Simulation summary

We ran r2SCAN on tetragonal LaMnCuSi2 [I-4m2, #119] and found that its site moments (La) is 0.06 μB, its site moments (Mn) is 3.56 μB, its site moments (Cu) is 0.05 μB and its site moments (Si) is -0.05 μB. We ran r2SCAN+U on monoclinic ZnUF6 [C2/m, #12] and found that its site moments (U) is 1.67 μB.